| crystal | space group | method | result |
|---|---|---|---|
| gallium scandium indium nitride GaScIn<sub>2</sub>N<sub>4</sub> | Cm | LAK | conventional cell volume 189.7 Å³; number of formula units Z 2 |
| barium strontium palladium phosphide BaSrPd<sub>2</sub>P<sub>2</sub> | P-3m1 | DFT (PBEsol) | conventional cell volume 134.7 Å³; number of formula units Z 1 |
| NaFeAs (sodium iron arsenide) | P4/nmm | optB88-vdW | conventional cell volume (6 atoms) 104.2 Å³ |
| Sr2SnGaSi | Pm | r²SCAN+SOC | conventional cell volume (Z = 1) 138.9 Å³ |
| Hf3P | I-4 | MACE-MPA-0 (machine-learned potential) | conventional cell volume (32 atoms) 609.3 Å³ |
| PbGe2Br3Cl3 | P3 | rev-vdW-DF2 | conventional cell volume 259.0 Å³; number of atoms in the cell 9 |
| palladium sulfide Pd<sub>6</sub>S | P4/mmm | DFT (r2SCAN) | conventional cell volume 106.4 Å³; number of atoms in the cell 7; volume per atom 15.20 Å³ |
| strontium titanium oxide SrTi<sub>3</sub>O<sub>6</sub> | P4/mmm | DFT (PBEsol) | conventional cell volume 113.4 Å³; number of atoms in the cell 10 |
| lanthanum palladium oxide La<sub>4</sub>Pd<sub>3</sub>O<sub>8</sub> | I4/mmm | DFT (r2SCAN) | conventional cell volume 440.3 Å³; number of formula units Z 2 |
| intermetallic Zr<sub>3</sub>Ga<sub>4</sub> | Immm | SOGGA11 | conventional cell volume (14 atoms) 273.8 Å³ |
| intermetallic NiAuSn<sub>2</sub> | P-3m1 | DFT (r2SCAN) | conventional cell volume 78.14 Å³; number of formula units Z 1 |
| intermetallic Ni<sub>2</sub>Pd<sub>2</sub>Au | P-3 | DFT (r2SCAN) | conventional cell volume (30 atoms) 415.2 Å³ |
| YMnAsO | P4/nmm | r²SCAN+rVV10 | conventional cell volume 135.5 Å³; number of formula units Z 2; volume per atom 16.94 Å³ |
| CdIrAsO<sub>6</sub> | P-31c | DFT (r2SCAN) | conventional cell volume 211.0 Å³; number of formula units Z 2 |
| RbOH (rubidium hydroxide) | P2<sub>1</sub>/m | DFT (r2SCAN) | conventional cell volume 100.8 Å³; number of atoms in the cell 6; volume per atom 16.80 Å³ |
| tantalum nitride Ta<sub>4</sub>N<sub>5</sub> | I4/m | DFT (r2SCAN) | conventional cell volume 201.1 Å³; number of atoms in the cell 18 |
| intermetallic PtAgPb | Imma | DFT (LDA) | conventional cell volume 230.3 Å³; number of formula units Z 4; volume per atom 19.19 Å³ |
| AlGeP | P3m1 | DFT (r2SCAN) | conventional cell volume 128.3 Å³; number of formula units Z 2; volume per atom 21.38 Å³ |
| Ba(OH)I (barium hydroxide iodide) | Pnma | r²SCAN+rVV10 | conventional cell volume (Z = 4) 393.4 Å³ |
| MgLa2GeO6 | P4/mmm | MACE-MPA-0 (machine-learned potential) | conventional cell volume (10 atoms) 119.3 Å³ |
| hafnium nickel antimonide HfNiSb | F-43m | DFT (r2SCAN) | conventional cell volume 224.2 Å³; number of formula units Z 4 |
| Cu<sub>2</sub>AlBSe<sub>4</sub> | I-4 | OFR2 | conventional cell volume (Z = 2) 303.2 Å³ |
| Ta (tantalum) | Fm-3m | EAM (force field) | conventional cell volume 74.29 Å³; number of atoms in the cell 4 |
| calcium silver fluoride CaAgF<sub>4</sub> | I4/mcm | DFT (r2SCAN) | conventional cell volume 328.1 Å³; number of formula units Z 4 |
| CuInSe<sub>2</sub> (copper indium diselenide) | Pmc2<sub>1</sub> | r²SCAN+rVV10 | conventional cell volume (Z = 2) 193.8 Å³ |
| magnesium copper aluminum selenide Mg<sub>2</sub>CuAlSe<sub>4</sub> | I-42m | DFT (LDA) | conventional cell volume 366.5 Å³; number of atoms in the cell 16 |
| HfNbSn<sub>2</sub>S<sub>4</sub>Se<sub>4</sub> | P-1 | rVV10 | conventional cell volume 296.1 Å³; number of formula units Z 1 |
| Pb<sub>3</sub>Sb<sub>4</sub>O<sub>9</sub> | R3 | DFT (r2SCAN) | conventional cell volume (hexagonal axes, Z = 3) 1147 Å³ |
| rubidium lithium rhodium fluoride RbLiRhF<sub>6</sub> | P312 | DFT (r2SCAN) | conventional cell volume (9 atoms) 146.2 Å³; volume per atom 16.25 Å³ |
| NiSn2Te3 | Cm | r²SCAN+rVV10 | conventional cell volume 3379 Å³; number of formula units Z 20; volume per atom 28.16 Å³ |
| FeO(OH) (iron oxyhydroxide) | P2<sub>1</sub>3 | DFT (r2SCAN) | conventional cell volume 125.6 Å³; number of atoms in the cell 16 |
| TiGe<sub>3</sub>O<sub>8</sub> | Imm2 | MACE-MPA-0 (machine-learned potential) | conventional cell volume (24 atoms) 273.7 Å³ |